crystal	space group	method	result
AuIn$_2$	Fm$\bar{3}$m	r²SCAN+SOC	unit cell volume (Z = 4) 280.3 Å³
Zn$_4$SSe$_3$	Pmc2$_1$	PET-MAD-S 1.6 (machine-learned potential)	conventional cell volume (16 atoms) 351.1 Å³
Ge$_3$As$_4$	I$\bar{4}$3d	hybrid DFT (HSE06)	unit cell volume 641.8 Å³; number of formula units Z 4
Ba2ZnO2Cl2	C2/m	SevenNet-l3i5 (machine-learned potential)	cell volume (14 atoms) 344.9 Å³; volume per atom 24.64 Å³
InAl$_3$N$_2$As$_2$	P3m1	rMS-RPBEl	unit cell volume 142.7 Å³; number of atoms in the cell 8; volume per atom 17.84 Å³
RbGaO$_2$	Fd$\bar{3}$m	PET-OMat-S (machine-learned potential)	cell volume 605.6 Å³; number of formula units Z 8; volume per atom 18.93 Å³
Sr$_2$CaMoO$_6$	Fm$\bar{3}$m	DFT-LDA	unit cell volume 538.5 Å³; number of formula units Z 4; volume per atom 13.46 Å³
SiH$_3$BrClF	Pnma	rVV10	unit-cell volume 488.1 Å³; number of formula units Z 4; volume per atom 17.43 Å³
Li$_4$Cu$_3$NiO$_7$F	R3m	r²SCAN+U	cell volume V (hexagonal axes) 415.7 Å³; number of formula units Z 3; volume per atom 8.660 Å³
perovskite KCoF$_3$	-	DFT (PBE)	unit-cell volume (5 atoms) 68.88 Å³
CuIrGa2	Fm-3m	PET-OMAD-S (machine-learned potential)	unit cell volume 217.1 Å³; number of atoms in the cell 16
TaNbCN	R3m	DFT (PBEsol)	unit cell volume (hexagonal axes) 130.0 Å³; number of formula units Z 3
Sn$_2$HfZrS$_6$	Pmc2$_1$	DFT (PBEsol)	unit cell volume 458.6 Å³; number of formula units Z 2
La3SbO3F3	R-3m	r²SCAN+D4	unit cell volume (hexagonal axes) 1087 Å³; number of formula units Z 6; volume per atom 18.12 Å³
Nb2WMo8	C2/m	DFT (r2SCAN)	unit cell volume (Z = 2) 352.9 Å³; volume per atom 16.04 Å³
MgGa$_2$As$_2$O$_7$	R32	hybrid DFT (HSE06)	cell volume (hexagonal axes, 36 atoms) 496.2 Å³